We ran VASP (PBEsol with hybrid band edges) on ZnTe co-doped with 10^18.9 cm⁻³ P and 10^17.5 cm⁻³ S and grown at 900 °C with an anion share of 0.5 and found that its log10 of the holes per cm³ is 18.90, its log10 of the compensating charge per cm³ is 16.27 and its supersaturation is -0.0106 eV.

We ran VASP (PBEsol with hybrid band edges) on Ge, doped with 10^20.15 cm⁻³ Ga, grown at 780 °C and found that its log10 of the holes per cm³ is 20.15, its acceptor level is 0.00817 eV, its log10 of the compensating charge per cm³ is 13.4, its log10 of the solubility per cm³ is 20.57 and its supersaturation is -0.280 eV.

We ran HSE (33% exact exchange) defect energies in mass action on SnS, doped with 10^18.75 cm⁻³ Li, grown at 400 °C with anion share 0.8 and found that its log10 of the holes per cm³ is 18.81, its log10 of the compensating charge per cm³ is 13.08 and its supersaturation is -0.222 eV.

When SnO, doped with 10^17 cm⁻³ Na, grown at 295 °C with anion share 1 is calculated with HSE (33% exact exchange) defect energies in mass action, the log10 of the holes per cm³ is 17.00, the log10 of the solubility per cm³ is 18.30 and the supersaturation is -0.177 eV.